Simulation summary

[HSEsol] orthorhombic BaGaLaO4 [Pnma, no. 62]: total spin moment = 0.00 μB per formula unit
[r2SCAN] HfTiWGa4 [I-4m2]: net magnetic moment per f.u. = 0.00 Bohr magnetons
[r2SCAN] orthorhombic Fe7HRh [Pmm2, no. 25]: total spin moment = 19.96 μB/formula unit
[vdW-DF-cx] InGeTe3 [P-31m]: magnetic moment = 0.00 μB/formula unit
[PBE] trigonal manganese dioxide (MnO2) [P-3m1, no. 164]: total magnetic moment = 0.00 μB/formula unit
[r2SCANh] CuSc31Se32S16 [C2/m]: magnetic moment per formula unit = 0.00 μB
[TASK] MoCo3Ni4 [I4/mmm]: net magnetic moment per f.u. = 7.16 Bohr magnetons
[r2SCAN] tetragonal Ca3Ni2O6 [I4/mmm, no. 139] (remark: other calculations of this phase find no net moment): net moment per formula unit = 2.00 μB
[r2SCAN] orthorhombic As2Pd2Se3 [Pmn2_1, no. 31]: net moment per formula unit = 0.00 μB
[PBEsol] cubic Ni3Ru5 [Im-3m, no. 229] (remark: another spin order may be lower): net moment per formula unit = 0.66 μB
[r2SCAN+rVV10] orthorhombic RbTe5UZr [Pmma, no. 51]: net magnetic moment = 0.00 μB/formula unit
[r2SCAN+U] V3MoO6 [R3]: total spin moment = 0.00 μB per formula unit
[HSE06] monoclinic MnO5SiV [Cc, no. 9]: total spin moment = 0.00 μB per formula unit
[r2SCAN+rVV10] orthorhombic AlRbS2 [Fddd, no. 70]: net moment = 0.00 μB/formula unit
[r2SCAN+rVV10] rhombohedral rubidium azide (RbN3) [R-3m, no. 166]: net moment = 0.00 μB/formula unit
[r2SCAN] orthorhombic O16Pb7Si [Immm, no. 71]: total magnetic moment per formula unit = 0.00 μB